Calculated properties

With PBEsol+D3, we obtain for InGaSe₂ (indium gallium selenide) [Cm, no. 8] (remark: doubtful: it relaxed to a cell whose proportions differ from the given one's by over 8%) a cell volume of 190.1 Å³, a number of formula units Z of 2 and a volume per atom of 23.76 Å³.
With SevenNet-l3i5 (machine-learned potential), we obtain for CO₂ [P4₂/mnm, no. 136] a cell volume (6 atoms) of 62.83 Å³.